DFT results

r²SCAN gives Cr$_2$CoIr$_8$ (C2/m) a main component V$_{zz}$ of the EFG tensor at Cr of -0.86 ×10²¹ V/m², an EFG asymmetry (Cr) of 0.49, a Cr quadrupolar coupling constant C$_Q$ (absolute value) of 3.12 MHz, a highest NQR transition frequency for Cr of 1.62 MHz and a main component V$_{zz}$ of the EFG tensor at Co of 4.15 ×10²¹ V/m².
r²SCAN+rVV10 gives C4H4B2N20 (P-1) a conduction-band density-of-states effective mass of 7.4 m_e, an effective density of states in the conduction band at 300 K of 5.1e+20 cm⁻³, an energy separation to the next conduction band of 1.48 eV, a m$_h$* of 19 m_e, a m$_h$* (DOS) of 13 m_e and a N$_V$ (300 K) of 1.2e+21 cm⁻³.
r²SCAN gives YAgAl4Ge2 (R-3m) a reflectivity for light of wavelength 450 nm of 52 %, a reflectivity for light of wavelength 550 nm of 54 %, a reflectivity for light of wavelength 633 nm of 49 % and a reflectivity for light of wavelength 650 nm of 49 %.
r²SCAN+D3(BJ) gives TiHfPt$_2$Se$_8$ (P2/m) a mean separation ⟨d⟩ between platinum and its 6 closest neighbors of 2.536 Å and a mean separation ⟨d⟩ between hafnium and its 6 closest neighbors of 2.648 Å.
r²SCAN gives HoZnPO (R$\bar{3}$m) an O 2p orbital occupancy per atom of 4.9 and an occupied O 2p band center relative to the valence band maximum of -4.60 eV.
r²SCAN gives Ca$_2$CdTeO$_6$ (P2$_1$/c) (at 300 kelvin) an a-axis lattice thermal conductivity of a single 100 nm grain of 2.0 W/(m K), a lattice thermal conductivity κ$_L$ of an individual 100 nm crystallite along the b axis of 2.1 W/(m K) and a lattice thermal conductivity κ$_L$ of an individual 100 nm crystallite along the c axis of 1.9 W/(m K).
r²SCAN gives ZrAuZn11 (C2/m) a hyperbolic bandwidth of 0.00 eV and a mean imaginary part of the interband dielectric function from 800 to 2500 nm of 44.
r²SCAN+rVV10 predicts that Rb2ZnNp2S6 (C2/m) has a theoretical bandgap of 1.1 eV.
r²SCAN gives ScIrSi2 (Pnma) a density ρ of 8.00 g/cm3, a cohesive energy (E$_{coh}$) of 6.06 eV per atom and a N(E$_F$) of 0.145 per eV per atom.
r²SCAN predicts that Rb$_2$KMg$_3$H$_9$ (R$\bar{3}$m) has an electron effective mass of 0.42 m_e.
r²SCAN with HSE06 band edges gives H$_\text{i}$ in MgZrN$_2$ (R$\bar{3}$m) (defect formation energy minimized over growth conditions) a formation energy E$_f$ of the defect with charge +1 for a Fermi level at the top of the valence band of -0.41 eV and a formation energy E$_f$ of the defect with charge 0 for a Fermi level at the top of the valence band of 1.63 eV.
r²SCAN+rVV10 predicts that tetragonal CuGaTe$_2$(103) covered by rhombohedral Y$_2$C(0001) has a shortest interfacial contact distance of 2.83 Å and an interface dipole barrier of -0.60 eV.